Ga3Al2As4Sb (R3m) by HSE03 → theoretical lowest direct band-gap energy E_dir 0.510 eV
LaMg₇Ag₅ (Imm2, no. 44) by r²SCAN → plasma frequency 3.75 eV, r.m.s. Fermi speed 4.58 ×10⁵ m/s, figure of merit ρ0λ 17.6 ×10⁻¹⁶ Ω m², minimum unscreened plasma frequency 3.59 eV, ωp,max 4.02 eV, resistivity scaling figure of merit ρλ for the best axis 15.8 ×10⁻¹⁶ Ω m²
RhCu₆Zn (P-6m2, no. 187) by r²SCAN → electric field gradient (EFG) Vzz at rhodium nuclei 1.74 ×10²¹ V/m², (Vxx − Vyy)/Vzz at the Rh site 0.00, electric field gradient (EFG) Vzz at zinc nuclei 0.63 ×10²¹ V/m², (Vxx − Vyy)/Vzz at the Zn site 0.00, Zn quadrupolar coupling magnitude 1.86 MHz, highest zero-field quadrupole resonance frequency of the Zn nuclei 0.558 MHz
Ta₄CN (C2/m, no. 12) by r²SCAN → formation energy from the elements -0.83 eV per atom